DFT results

Task: estimate the RPBE result for a (103)-oriented surface of neodymium nickel silicide NdNi2Si2 (I4/mmm, no. 139).
Answer: adsorption energy of intact N2 (RPBE) -0.29 eV